Computed values

MgHfO₃ [R3̄] by DFT (r2SCAN) => vibrational entropy at 50 K 5.0 J/(mol K), vibrational entropy at 100 K 19.0 J/(mol K), vibrational entropy at 200 K 56.0 J/(mol K), vibrational entropy at 298 K 89.5 J/(mol K), vibrational entropy at 600 K 164.5 J/(mol K), vibrational entropy at 1000 K 225.0 J/(mol K)